Computed values

Cs$_2$Li$_3$Br$_5$ [C2/m] by r2SCAN+rVV10 → net magnetic moment 0.00 μB per formula unit
K2Hg3F8 [C2/m] by r2SCAN meta-GGA → total spin moment per formula unit 0.00 μB